Simulation summary

When the cubic LuNiSb(110)/cubic HfO2(110) interface is calculated with r2SCAN+rVV10, the work of separation W_sep is 2.08 J/m², the shortest interfacial contact distance is 2.07 Å and the interface dipole potential step ΔV is 1.75 eV.
We ran r2SCAN+rVV10 on Fm-3m VH2(110) on Ia-3 Gd2O3(110) (remark: this method failed a lab check: work of separation) and found that its work of separation W_sep is 1.39 J/m².
When the orthorhombic SnS(100)/tetragonal Bi2O2Se(101) interface is calculated with r2SCAN+rVV10, the work of separation W_sep is 0.504 J/m², the shortest interfacial contact distance is 2.21 Å and the interface dipole potential step ΔV is 0.824 eV.
When the cubic LaNi2(100)/triclinic Nb2Se9(001) interface is calculated with r2SCAN+rVV10 (remark: this method failed a lab check: work of separation), the work of separation W_sep is 2.98 J/m².
We ran r2SCAN+rVV10 on the rhombohedral Pt3Te4(0001)/hexagonal InN(10-10) interface (remark: this method failed a lab check: work of separation) and found that its work of separation W_sep is 0.87 J/m².
We ran r2SCAN+rVV10 on Sr(111) deposited on KCl(001) (remark: this method failed a lab check: a work of adhesion's change between two substrates) and found that its work of separation W_sep is 0.20 J/m², its min(W_sep, 2γ_metal) is 0.20 J/m² and its equilibrium wetting angle θ_eq is 123 deg.
We ran r2SCAN+rVV10 on the fcc Cu(100)/tetragonal Sr3Ti2O7(001) interface, lattice match 2 (remark: this method failed a lab check: work of separation) and found that its work of separation W_sep is 0.990 J/m².
When the rhombohedral Pt2Te3(0001)/triclinic In4Sn3O12(001) interface is calculated with r2SCAN+rVV10 (remark: this method failed a lab check: work of separation), the work of separation W_sep is 0.46 J/m².
When the rhombohedral KLuS2(10-14)/rhombohedral MoS2(0001) interface is calculated with r2SCAN+rVV10, the work of separation W_sep is 0.35 J/m², the shortest interfacial contact distance is 3.32 Å and the interface dipole potential step ΔV is -0.26 eV.
We ran r2SCAN+rVV10 on the monoclinic BiO2(100)/tetragonal CuBSe2(101) interface and found that its work of separation W_sep is 1.09 J/m², its shortest interfacial contact distance is 1.84 Å and its interface dipole potential step ΔV is 0.03 eV.
We ran r2SCAN+rVV10 on the rhombohedral SrZrN2(10-14)/cubic CaO(100) interface and found that its work of separation W_sep is 1.71 J/m² and its shortest interfacial contact distance is 2.41 Å.
When Fm-3m ThO2(110) on F-43m GaAs(110) is calculated with r2SCAN+rVV10, the work of separation W_sep is 1.30 J/m², the shortest interfacial contact distance is 1.95 Å and the interface dipole potential step ΔV is -2.83 eV.
When Cu(111) deposited on NbB(010) is calculated with r2SCAN+rVV10, the work of separation W_sep is 3.71 J/m², the min(W_sep, 2γ_metal) is 3.71 J/m², the equilibrium wetting angle θ_eq is 0 deg and the interfacial spacing d is 2.24 Å.
When the cubic BaTe(100)/cubic PbTe(110) interface, lattice match 2 is calculated with r2SCAN+rVV10, the work of separation W_sep is 0.425 J/m², the shortest interfacial contact distance is 3.21 Å and the interface dipole potential step ΔV is -0.553 eV.
We ran r2SCAN+rVV10 on Cmcm ZrSi2(021) on P-4m2 AlGaAs2(112) [zincblende (110)] (remark: this method failed a lab check: work of separation) and found that its work of separation W_sep is 1.20 J/m².
We ran r2SCAN+rVV10 on the fcc Rh(100)/stannite Cu2CdGeTe4(001) interface (remark: this method failed a lab check: work of separation) and found that its work of separation W_sep is 2.85 J/m².